DFT results

formula	symmetry	system	method	remark	result
ordered Mg<sub>0.25</sub>Zn<sub>0.75</sub>O	No. 156	-1% biaxial strain in the (0001) plane	PBEsol+D3	-	strain energy per atom 1.788 meV/atom; average in-plane stress (σ<sub>xx</sub> + σ<sub>yy</sub>)/2 (tensile > 0) -2.258 GPa
Fe<sub>3</sub>Ni<sub>2</sub>B<sub>4</sub>	No. 71	-	r²SCAN	-	E<sub>form</sub> -0.19 eV per atom
ordered In<sub>0.5</sub>Ga<sub>0.5</sub>S	No. 160	nanosheet, 2 layers	PBEsol+D3	doubtful	E<sub>vac</sub> − E<sub>CBM</sub> 4.17 eV
YO(OH)	No. 31	-	r2SCAN+rVV10	-	volume 10.7 Å³ per atom